| crystal | space group | method | lattice vibrational entropy at 50 K [J/(mol K)] | lattice vibrational entropy at 100 K [J/(mol K)] | lattice vibrational entropy at 200 K [J/(mol K)] | lattice vibrational entropy at 298 K [J/(mol K)] | lattice vibrational entropy at 600 K [J/(mol K)] | lattice vibrational entropy at 1000 K [J/(mol K)] |
|---|---|---|---|---|---|---|---|---|
| iridarsenite (IrAs2) | P21/c | DFT-r2SCAN | 4.8 | 22.8 | 59.1 | 85.2 | 135.3 | 173.1 |
| cobalt gallium boride (Co21Ga2B6) | Fm-3m, cubic | DFT-r2SCAN | 41 | 177 | 473 | 705 | 1166 | 1525 |